At the r²SCAN+rVV10 level, monoclinic CsP2 (space group P2_1/m) shows a total magnetic moment of 0.00 μB per formula unit.
According to r2SCAN, tetragonal CuNi2O4 (space group I4_1/amd) has a total magnetic moment of 1.00 μB per formula unit.